We ran r2SCAN meta-GGA on Rb2K2OsO4 (C2/m) and found that its energy above the hull (EAH) is 3 meV atom⁻¹, its cohesive energy per atom is 3.96 eV/atom, its volumetric mass density is 4.63 g/cm3 and its SOC-corrected formation energy is -1.439 eV/atom.

We ran r2SCAN+U on cubic K4CdPu3O12 (No. 229) and found that its energy above the hull (EAH) is 20 meV atom⁻¹ and its volumetric mass density is 6.49 g/cm3.

We ran r2SCAN meta-GGA on monoclinic ZrTiIr2As2 (No. 6) and found that its energy above the hull (EAH) is 11 meV atom⁻¹, its cohesive energy per atom is 6.06 eV/atom, its volumetric mass density is 10.27 g/cm3 and its SOC-corrected formation energy is -0.992 eV/atom.

When trigonal RbPbLaBr6 (No. 163) is calculated with r2SCAN+rVV10, the energy above the hull (EAH) is 74 meV atom⁻¹, the cohesive energy per atom is 3.66 eV/atom, the volumetric mass density is 4.17 g/cm3 and the SOC-corrected formation energy is -1.736 eV/atom.

When monoclinic Al3Cm3Si3O12N2 (No. 5) is calculated with r2SCAN meta-GGA, the energy above the hull (EAH) is 4 meV atom⁻¹, the cohesive energy per atom is 6.53 eV/atom, the volumetric mass density is 7.04 g/cm3, the total magnetization is 7 μB per formula unit and the SOC-corrected formation energy is -3.054 eV/atom.

We ran r2SCAN+U+rVV10 on triclinic KNaCo2Br8 (No. 1) and found that its energy above the hull (EAH) is 146 meV atom⁻¹ and its volumetric mass density is 3.71 g/cm3.

When rhombohedral Mn3CrO6 (No. 148) is calculated with r2SCAN+U, the energy above the hull (EAH) is 67 meV atom⁻¹ and the volumetric mass density is 5.06 g/cm3.

We ran r2SCAN+rVV10 on monoclinic Ga2AmCl8 (No. 13) and found that its energy above the hull (EAH) is 0.0 meV atom⁻¹, its cohesive energy per atom is 3.48 eV/atom, its volumetric mass density is 3.73 g/cm3 and its SOC-corrected formation energy is -1.717 eV/atom.

When Na2ReCl6 (R-3) is calculated with r2SCAN+rVV10, the energy above the hull (EAH) is 12 meV atom⁻¹, the cohesive energy per atom is 3.50 eV/atom, the volumetric mass density is 3.42 g/cm3 and the SOC-corrected formation energy is -1.479 eV/atom.

When orthorhombic Y3NTe3 (No. 62) is calculated with r2SCAN+rVV10, the energy above the hull (EAH) is 39 meV atom⁻¹, the cohesive energy per atom is 5.37 eV/atom, the volumetric mass density is 5.75 g/cm3 and the SOC-corrected formation energy is -1.744 eV/atom.

When monoclinic Tl2YPuS4 (No. 10) is calculated with r2SCAN+rVV10, the energy above the hull (EAH) is 1 meV atom⁻¹, the cohesive energy per atom is 4.76 eV/atom, the volumetric mass density is 6.85 g/cm3 and the SOC-corrected formation energy is -1.577 eV/atom.

When orthorhombic LiBaGaO3 (No. 63) is calculated with r2SCAN meta-GGA, the energy above the hull (EAH) is 32 meV atom⁻¹, the cohesive energy per atom is 4.91 eV/atom and the volumetric mass density is 5.75 g/cm3.

When monoclinic NaMn(SO4)2 (No. 12) is calculated with r2SCAN+U, the energy above the hull (EAH) is 0.0 meV atom⁻¹ and the volumetric mass density is 3.07 g/cm3.

When orthorhombic Ba4BiInO8 (No. 65) is calculated with r2SCAN meta-GGA, the energy above the hull (EAH) is 0.0 meV atom⁻¹, the cohesive energy per atom is 4.91 eV/atom, the volumetric mass density is 6.88 g/cm3 and the SOC-corrected formation energy is -2.336 eV/atom.

We ran r2SCAN meta-GGA on orthorhombic KNbTeO6 (No. 46) and found that its energy above the hull (EAH) is 0.0 meV atom⁻¹, its cohesive energy per atom is 4.99 eV/atom, its volumetric mass density is 4.31 g/cm3 and its SOC-corrected formation energy is -2.032 eV/atom.

When Tb3Cu3Sb4 (I-43d) is calculated with r2SCAN meta-GGA (remark: 4f levels left out), the energy above the hull (EAH) is 0.0 meV atom⁻¹, the volumetric mass density is 8.77 g/cm3 and the SOC-corrected formation energy is -0.851 eV/atom.